Computed values

compound & symmetry & method & result \\
\hline
In2NP & R3m & PET-OMAD-S (machine-learned potential) & unit cell volume (hexagonal axes) 242.0 Å³; number of atoms in the cell 12; volume per atom 20.17 Å³ \\
Al2V2O7 & C2/c & PBEsol & unit cell volume 496.4 Å³; number of formula units Z 4 \\
Ti3Cu4In2 & P-3m1 & r2SCAN & unit cell volume (9 atoms) 137.3 Å³ \\
Y4FeAs4O & I4mm & r2SCAN+rVV10 & unit cell volume (120 atoms) 2560 Å³; volume per atom 21.33 Å³ \\